First-principles data

compound, space group, functional, crystal cohesive energy [eV per atom]
In₂BaO₄, "P2₁/c, monoclinic", DFT-r2SCAN, 4.75